{"compound": "MgTiNi2Bi2", "space_group": "I-42d, no. 122", "system": "for T = 600 K", "method": "r2SCAN", "phononic part of the thermal conductivity for heat flow along the crystallographic a axis [W m⁻¹ K⁻¹]": 3.3, "κ_lat (b axis) [W m⁻¹ K⁻¹]": 3.3, "κL along c [W m⁻¹ K⁻¹]": 3.1}
{"compound": "Ce3CdAlS7", "space_group": "P63", "system": "at 300 K", "method": "r2SCAN", "κph [W m⁻¹ K⁻¹]": 1.3, "lattice thermal conductivity without isotope scattering [W m⁻¹ K⁻¹]": 1.3, "κph with boundary scattering for 100 nm grains [W m⁻¹ K⁻¹]": 0.99, "lattice thermal diffusivity [mm²/s]": 0.79, "CV/V [MJ/(m³ K)]": 1.65, "heat-capacity-weighted mean anharmonic linewidth relative to frequency (%)": 3.3}
{"compound": "MgGaAlTe2Se2", "space_group": "C2", "system": "at 300 K", "method": "r2SCAN+rVV10", "κph [W m⁻¹ K⁻¹]": 5.6, "lattice thermal conductivity without isotope scattering [W m⁻¹ K⁻¹]": 5.7, "κph with boundary scattering for 100 nm grains [W m⁻¹ K⁻¹]": 3.0, "lattice thermal diffusivity [mm²/s]": 4.1, "CV/V [MJ/(m³ K)]": 1.35, "heat-capacity-weighted mean anharmonic linewidth relative to frequency (%)": 0.84}
{"compound": "GdV(PO4)2", "space_group": "C2, no. 5", "system": "for T = 600 K", "method": "r2SCAN+U", "κph [W m⁻¹ K⁻¹]": 2.0, "lattice thermal conductivity without isotope scattering [W m⁻¹ K⁻¹]": 2.0, "κph with boundary scattering for 100 nm grains [W m⁻¹ K⁻¹]": 1.7, "lattice thermal diffusivity [mm²/s]": 0.65, "CV/V [MJ/(m³ K)]": 3.01, "heat-capacity-weighted mean anharmonic linewidth relative to frequency (%)": 4.4}
{"compound": "BaHgO2", "space_group": "R-3m", "system": "at 600 K", "method": "r2SCAN", "phononic part of the thermal conductivity for heat flow along the crystallographic a axis [W m⁻¹ K⁻¹]": 2.7, "κ_lat (b axis) [W m⁻¹ K⁻¹]": 2.7, "κL along c [W m⁻¹ K⁻¹]": 4.5}
{"compound": "Gd2GeO5", "space_group": "Pnma, no. 62", "system": "for T = 300 K", "method": "r2SCAN", "phononic part of the thermal conductivity for heat flow along the crystallographic a axis [W m⁻¹ K⁻¹]": 5.5, "κ_lat (b axis) [W m⁻¹ K⁻¹]": 8.8, "κL along c [W m⁻¹ K⁻¹]": 4.9}
{"compound": "Sr2PtSnO6", "space_group": "P2_1/c, no. 14", "system": "for T = 600 K", "method": "r2SCAN", "κph [W m⁻¹ K⁻¹]": 2.1, "lattice thermal conductivity without isotope scattering [W m⁻¹ K⁻¹]": 2.1, "κph with boundary scattering for 100 nm grains [W m⁻¹ K⁻¹]": 1.9, "lattice thermal diffusivity [mm²/s]": 0.70, "CV/V [MJ/(m³ K)]": 3.04, "heat-capacity-weighted mean anharmonic linewidth relative to frequency (%)": 7.0}
{"compound": "barylite-1O (BaBe2Si2O7)", "system": "for T = 300 K", "method": "r2SCAN", "κph [W m⁻¹ K⁻¹]": 5.8, "lattice thermal conductivity without isotope scattering [W m⁻¹ K⁻¹]": 5.9, "κph with boundary scattering for 100 nm grains [W m⁻¹ K⁻¹]": 4.0, "lattice thermal diffusivity [mm²/s]": 2.6, "CV/V [MJ/(m³ K)]": 2.27, "heat-capacity-weighted mean anharmonic linewidth relative to frequency (%)": 1.1}
{"compound": "Be3P2", "space_group": "P4_2/nmc, no. 137", "system": "for T = 600 K", "method": "r2SCAN", "κph [W m⁻¹ K⁻¹]": 7.9, "lattice thermal conductivity without isotope scattering [W m⁻¹ K⁻¹]": 7.9, "κph with boundary scattering for 100 nm grains [W m⁻¹ K⁻¹]": 6.1, "lattice thermal diffusivity [mm²/s]": 2.7, "CV/V [MJ/(m³ K)]": 2.91, "heat-capacity-weighted mean anharmonic linewidth relative to frequency (%)": 2.9}
{"compound": "SrLa2S2F4", "space_group": "I4/mmm, no. 139", "system": "for T = 300 K", "method": "r2SCAN", "phononic part of the thermal conductivity for heat flow along the crystallographic a axis [W m⁻¹ K⁻¹]": 4.1, "κ_lat (b axis) [W m⁻¹ K⁻¹]": 4.1, "κL along c [W m⁻¹ K⁻¹]": 3.2}
{"compound": "Ba2BiCmO6", "space_group": "P2_1/c, no. 14", "system": "for T = 300 K", "method": "r2SCAN", "κph [W m⁻¹ K⁻¹]": 1.6, "lattice thermal conductivity without isotope scattering [W m⁻¹ K⁻¹]": 1.6, "κph with boundary scattering for 100 nm grains [W m⁻¹ K⁻¹]": 1.4, "lattice thermal diffusivity [mm²/s]": 0.72, "CV/V [MJ/(m³ K)]": 2.17, "heat-capacity-weighted mean anharmonic linewidth relative to frequency (%)": 4.4}
{"compound": "Ba2Bi2O2S3", "space_group": "C2/m", "system": "at 300 K", "method": "r2SCAN+rVV10", "phononic part of the thermal conductivity for heat flow along the crystallographic a axis [W m⁻¹ K⁻¹]": 1.4, "κ_lat (b axis) [W m⁻¹ K⁻¹]": 2.9, "κL along c [W m⁻¹ K⁻¹]": 1.2}
{"compound": "Ba2MnNbO6", "space_group": "C2/c, no. 15", "system": "for T = 300 K", "method": "r2SCAN+U", "κph [W m⁻¹ K⁻¹]": 5.6, "lattice thermal conductivity without isotope scattering [W m⁻¹ K⁻¹]": 5.6, "κph with boundary scattering for 100 nm grains [W m⁻¹ K⁻¹]": 3.6, "lattice thermal diffusivity [mm²/s]": 2.2, "CV/V [MJ/(m³ K)]": 2.52, "heat-capacity-weighted mean anharmonic linewidth relative to frequency (%)": 1.9}
{"compound": "heidornite (Na2Ca3B5O8(SO4)2(OH)2Cl)", "system": "for T = 300 K", "method": "r2SCAN", "κph [W m⁻¹ K⁻¹]": 1.3, "κph with boundary scattering for 100 nm grains [W m⁻¹ K⁻¹]": 1.2, "CV/V [MJ/(m³ K)]": 2.23}
{"compound": "Ac3O4I", "space_group": "P4/mmm, no. 123", "system": "for T = 600 K", "method": "r2SCAN", "κph [W m⁻¹ K⁻¹]": 1.9, "lattice thermal conductivity without isotope scattering [W m⁻¹ K⁻¹]": 1.9, "κph with boundary scattering for 100 nm grains [W m⁻¹ K⁻¹]": 1.6, "lattice thermal diffusivity [mm²/s]": 1.1, "CV/V [MJ/(m³ K)]": 1.72, "heat-capacity-weighted mean anharmonic linewidth relative to frequency (%)": 5.0}
{"compound": "Ca2BN2F", "space_group": "Pnma", "system": "at 600 K", "method": "r2SCAN", "κph [W m⁻¹ K⁻¹]": 2.3, "lattice thermal conductivity without isotope scattering [W m⁻¹ K⁻¹]": 2.3, "κph with boundary scattering for 100 nm grains [W m⁻¹ K⁻¹]": 2.1, "lattice thermal diffusivity [mm²/s]": 0.87, "CV/V [MJ/(m³ K)]": 2.67, "heat-capacity-weighted mean anharmonic linewidth relative to frequency (%)": 4.5}
{"compound": "FeGa3", "space_group": "P42/mnm", "system": "at 600 K", "method": "r2SCAN", "κph [W m⁻¹ K⁻¹]": 3.0, "lattice thermal conductivity without isotope scattering [W m⁻¹ K⁻¹]": 3.0, "κph with boundary scattering for 100 nm grains [W m⁻¹ K⁻¹]": 2.2, "lattice thermal diffusivity [mm²/s]": 1.1, "CV/V [MJ/(m³ K)]": 2.61, "heat-capacity-weighted mean anharmonic linewidth relative to frequency (%)": 2.6}
{"compound": "hexagonal YGaO3", "space_group": "P6_3cm, no. 185", "system": "for T = 600 K", "method": "r2SCAN", "phononic part of the thermal conductivity for heat flow along the crystallographic a axis [W m⁻¹ K⁻¹]": 4.7, "κ_lat (b axis) [W m⁻¹ K⁻¹]": 4.7, "κL along c [W m⁻¹ K⁻¹]": 7.2}
{"compound": "LiGaW2O8", "space_group": "P2/c, no. 13", "system": "for T = 300 K", "method": "r2SCAN", "κph [W m⁻¹ K⁻¹]": 3.3, "lattice thermal conductivity without isotope scattering [W m⁻¹ K⁻¹]": 3.3, "κph with boundary scattering for 100 nm grains [W m⁻¹ K⁻¹]": 2.7, "lattice thermal diffusivity [mm²/s]": 1.2, "CV/V [MJ/(m³ K)]": 2.82, "heat-capacity-weighted mean anharmonic linewidth relative to frequency (%)": 3.0}
{"compound": "lautite (CuAsS)", "system": "for T = 300 K", "method": "r2SCAN", "phononic part of the thermal conductivity for heat flow along the crystallographic a axis [W m⁻¹ K⁻¹]": 7.8, "κ_lat (b axis) [W m⁻¹ K⁻¹]": 9.7, "κL along c [W m⁻¹ K⁻¹]": 8.1}
{"compound": "KNaTeO3·3H2O", "space_group": "P31c", "system": "at 300 K", "method": "r2SCAN", "κph [W m⁻¹ K⁻¹]": 1.4, "lattice thermal conductivity without isotope scattering [W m⁻¹ K⁻¹]": 1.4, "κph with boundary scattering for 100 nm grains [W m⁻¹ K⁻¹]": 1.3, "CV/V [MJ/(m³ K)]": 2.27}
{"compound": "Na3Cd2SbO6", "space_group": "C2/m, no. 12", "system": "for T = 300 K", "method": "r2SCAN", "phononic part of the thermal conductivity for heat flow along the crystallographic a axis [W m⁻¹ K⁻¹]": 5.2, "κ_lat (b axis) [W m⁻¹ K⁻¹]": 5.0, "κL along c [W m⁻¹ K⁻¹]": 3.4}
{"compound": "Ba5SeS4", "space_group": "Immm, no. 71", "system": "for T = 600 K", "method": "r2SCAN+rVV10", "κph [W m⁻¹ K⁻¹]": 2.6, "lattice thermal conductivity without isotope scattering [W m⁻¹ K⁻¹]": 2.6, "κph with boundary scattering for 100 nm grains [W m⁻¹ K⁻¹]": 1.7, "lattice thermal diffusivity [mm²/s]": 2.1, "CV/V [MJ/(m³ K)]": 1.23, "heat-capacity-weighted mean anharmonic linewidth relative to frequency (%)": 5.8}
{"compound": "NaTiF4", "space_group": "Pbcn, no. 60", "system": "for T = 300 K", "method": "r2SCAN+U", "phononic part of the thermal conductivity for heat flow along the crystallographic a axis [W m⁻¹ K⁻¹]": 2.5, "κ_lat (b axis) [W m⁻¹ K⁻¹]": 3.1, "κL along c [W m⁻¹ K⁻¹]": 1.5}